{"formula": "Ba₂SrCa₃Te₆", "sg": "C2/m", "case": "CB electrons", "xc": "HSE06 + spin-orbit coupling", "highest power factor over relaxation time (300 K) [×10¹⁰ W/(m K² s)]": 10, "highest power factor over relaxation time (600 K) [×10¹⁰ W/(m K² s)]": 27, "highest power factor over relaxation time (900 K) [×10¹⁰ W/(m K² s)]": 46}
{"formula": "LiAs", "sg": "P21/c", "case": "electrons", "xc": "HSE06 + spin-orbit coupling", "highest power factor over relaxation time (with a coefficient of at least 100 microvolt per K, 300 K) [×10¹⁰ W/(m K² s)]": 6.5, "highest power factor over relaxation time (with a coefficient of at least 100 microvolt per K, 600 K) [×10¹⁰ W/(m K² s)]": 22}
{"formula": "AlSiP", "sg": "P3m1", "case": "CB electrons", "xc": "r²SCAN + spin-orbit coupling", "highest power factor over relaxation time (with a coefficient of at least 100 microvolt per K, 600 K) [×10¹⁰ W/(m K² s)]": 37}
{"formula": "carbon", "sg": "R3̄m", "case": "CB electrons", "xc": "r²SCAN + spin-orbit coupling", "remark": "The undoped crystal's own electrons and holes change the coefficient by 10 μV/K or more up to 10²⁰ per cm³ at 300 K, up to 10²⁰ at 600 K and up to 10²⁰ at 900 K, and the second set's often at heavier doping and lower temperature too. Those values hang on the overlap, and on giving electrons and holes the same relaxation time. r2SCAN can close a real gap. HSE06 gives these bands no gap", "highest power factor over relaxation time (300 K) [×10¹⁰ W/(m K² s)]": 7.8, "highest power factor over relaxation time (600 K) [×10¹⁰ W/(m K² s)]": 13, "highest power factor over relaxation time (900 K) [×10¹⁰ W/(m K² s)]": 25}
{"formula": "defect chalcopyrite HgAl₂Se₄", "case": "CB electrons", "xc": "HSE06 + spin-orbit coupling", "highest power factor over relaxation time (with a coefficient of at least 100 microvolt per K, 600 K) [×10¹⁰ W/(m K² s)]": 5.1, "highest power factor over relaxation time (with a coefficient of at least 100 microvolt per K, 900 K) [×10¹⁰ W/(m K² s)]": 12}
{"formula": "K2Pb(SO4)2", "sg": "R-3m", "case": "electrons", "xc": "r²SCAN + spin-orbit coupling", "highest power factor over relaxation time (300 K) [×10¹⁰ W/(m K² s)]": 11, "highest power factor over relaxation time (600 K) [×10¹⁰ W/(m K² s)]": 11, "highest power factor over relaxation time (900 K) [×10¹⁰ W/(m K² s)]": 9.0}
{"formula": "Zn₂TeSe", "sg": "P3m1", "case": "holes in the valence band", "xc": "HSE06 + spin-orbit coupling", "highest power factor over relaxation time (300 K) [×10¹⁰ W/(m K² s)]": 3.5, "highest power factor over relaxation time (600 K) [×10¹⁰ W/(m K² s)]": 9.9, "highest power factor over relaxation time (900 K) [×10¹⁰ W/(m K² s)]": 18}
{"formula": "CaIn₂As₂", "sg": "R3̄m", "case": "CB electrons", "xc": "r²SCAN + spin-orbit coupling", "remark": "The undoped crystal's own electrons and holes change the coefficient by 10 μV/K or more up to 10¹⁸ per cm³ at 600 K and up to 10¹⁹ at 900 K, and the second set's often at heavier doping and lower temperature too. Those values hang on the gap, and on giving electrons and holes the same relaxation time. r2SCAN usually makes a gap too narrow. HSE06 gives these bands a gap of 0.44 eV", "highest power factor over relaxation time (with a coefficient of at least 100 microvolt per K, 600 K) [×10¹⁰ W/(m K² s)]": 18}